Within r2SCAN, a neutral Ge vacancy (V_Ge) in hexagonal Sc3MnGa3Ge2 [#189] (Ge-rich) is found to have an E_f (unrelaxed) of 1.91 eV and a net moment change of 0.0 μ_B.